compound, symmetry, system, method, remark, result
La(CO3)F, P-62m, "O vacancy, site 3g at 0.42 0 0.5", r2SCAN with HSE06 band edges, "The perfect crystal gains by a distortion that a defect or a carrier set off in another calculation, so it is probably unstable at 0 K, and these numbers are for the undistorted form", transition level ε(2+/1+) measured from the VBM 2.58 eV; transition level ε(2+/1+) measured down from the CBM 4.25 eV; transition level ε(1+/0) measured from the VBM 2.77 eV; transition level ε(1+/0) measured down from the CBM 4.06 eV; transition level ε(0/1−) measured from the VBM 5.58 eV; transition level ε(0/1−) measured down from the CBM 1.26 eV
WMoF6, R-3, -, r2SCAN+U shifted to the HSE06 gap, -, index of refraction at 589 nm for light polarized perpendicular to the c-axis 1.70; c-axis refractive index at 589 nm 1.73
BaIrAgGe, "P4/nmm, tetragonal", -, r²SCAN, -, "Drude plasma frequency 3.50 eV; vF,rms 5.16 ×10⁵ m/s; figure of merit ρ0λ 23.5 ×10⁻¹⁶ Ω m²; ħω_p,min 2.37 eV; largest intraband plasma frequency 3.94 eV; product of resistivity and electron mean free path along the most favourable axis 20.0 ×10⁻¹⁶ Ω m²"
CaNiH3BP2O10, C2/c, "(11-1) surface, ending in O (out of HO) over O, from the bulk band edges", HSE, -, E_vac − E_CBM 1.7 eV
Ra3Mg2Sb4, "C2/m, monoclinic", -, r2SCAN+rVV10, -, interband transition threshold 1.05 eV; solar absorptance of an opaque sample 67 %; T_vis of a 10 nm film 44 %; hyperbolic bandwidth 0.00 eV; interband ε2 averaged over 800–2500 nm 1.1
ZnSeO3 (zinc selenite), "Pnma, orthorhombic", "F substitutional on O (FO), on the 8d position, fractional coordinates 0.19, 0.08, 0.37", HSE, -, transition level ε(1+/0) measured from the VBM 2.63 eV; transition level ε(1+/0) measured down from the CBM 2.55 eV; transition level ε(0/1−) measured from the VBM 3.36 eV; transition level ε(0/1−) measured down from the CBM 1.81 eV
NaCaIrH6, "F-43m, cubic", -, r²SCAN, signs depend on the cell's orientation, second harmonic generation (SHG) coefficient d14 -4.55 pm/V
BaCu(CO3)F2, "P6_3/m, hexagonal", -, r2SCAN and HSE06, -, high-frequency dielectric constant 2.85; ionic dielectric constant ε_ion 7.30; refr. index 1.69; birefringence 0.105; sub-bandgap reflectance 0.066; electronic contribution to the polarizability 9.03 Å³ per formula unit
BaAg5Ga2, "Immm, orthorhombic", -, r²SCAN, -, ⟨V_Bader⟩(Ba) 26.8 Å³; ⟨V_Bader⟩(Ag) 21.7 Å³; ⟨V_Bader⟩(Ga) 18.1 Å³
ScRhPo, F-43m, -, r²SCAN, -, minimum Rh–Po interatomic distance 2.78 Å; minimum Sc–Rh interatomic distance 2.78 Å
β-Ga2O3, C2/m, vacancy of O next to interstitial H, HSE, the atom fills the vacancy, M_tot (q = +1) 0 μ_B
Zr2Ge, Fddd, -, r²SCAN, -, bulk elastic modulus 127 GPa